Computed values

Cu2InScO4 (R-3m) by PET-OMat-S+D3(BJ) (machine-learned potential) → shear modulus (Hill average) 38.82 GPa, Young's modulus (Hill average) 106.2 GPa, elastic constant C11 186.9 GPa, elastic constant C12 71.06 GPa, elastic constant C13 101.3 GPa, elastic constant C33 347.7 GPa
chalcopyrite zinc tin arsenide (I-42d) by PET-OMAD-S (machine-learned potential) → shear modulus (Hill average) 28.91 GPa, Young's modulus (Hill average) 74.40 GPa, elastic constant C11 82.01 GPa, elastic constant C12 45.38 GPa, elastic constant C13 45.87 GPa, elastic constant C33 85.09 GPa [measured: Young's modulus 97.7 GPa]
ordered InSb0.25As0.75 (P-43m) by PET-OMAD-S (machine-learned potential) → shear modulus (Hill average) 24.66 GPa, Young's modulus (Hill average) 63.81 GPa, highest zone-centre vibration of the computed cell 203.7 cm⁻¹, energy of mixing from InAs and InSb in the F-43m structure 14.29 meV/atom, Poisson's ratio (Hill average) 0.294, Vickers hardness (empirical estimate) 3.724 GPa
Cu2PdH2 (I4/mmm) by PET-MAD-S 1.6 (machine-learned potential) → shear modulus (Hill average) 37.30 GPa, Young's modulus (Hill average) 102.6 GPa, elastic constant C11 178.8 GPa, elastic constant C12 87.70 GPa, elastic constant C13 126.1 GPa, elastic constant C33 234.4 GPa